{"compound": "rock-salt LaS", "space_group": "Fm-3m", "method": "rVV10", "volume of the conventional unit cell (8 atoms) [Å³]": 208.1}
{"compound": "CaAg6Sn2 intermetallic", "space_group": "P4/mmm, tetragonal", "method": "r2SCAN-L", "volume of the unit cell (Z = 1) [Å³]": 196.3}
{"compound": "ScBP2", "space_group": "Amm2, orthorhombic", "method": "SevenNet-0 (machine-learned potential)", "unit cell volume [Å³]": 499.6, "number of formula units Z": 8}
{"compound": "NaO (disodium peroxide)", "space_group": "P-62m, hexagonal", "method": "r2SCAN", "conventional cell volume (12 atoms) [Å³]": 145.6, "volume per atom [Å³]": 12.13}
{"compound": "NbTa2Fe3 intermetallic", "space_group": "P4/mmm, tetragonal", "method": "r2SCAN", "cell volume [Å³]": 86.63, "number of formula units Z": 1}
{"compound": "magnesium copper aluminum oxide MgCuAl4O8", "space_group": "F-43m, cubic", "method": "PBEsol", "volume of the conventional unit cell [Å³]": 530.8, "number of formula units Z": 4}
{"compound": "Pd2Nb2SiGe", "space_group": "Pmn21, orthorhombic", "method": "PET-OMat-S (machine-learned potential)", "cell volume [Å³]": 188.9, "number of formula units Z": 2}
{"compound": "titanium vanadium carbide Ti5VC6", "space_group": "P-3m1, trigonal", "method": "PET-OMat-S (machine-learned potential)", "cell volume (12 atoms) [Å³]": 119.8}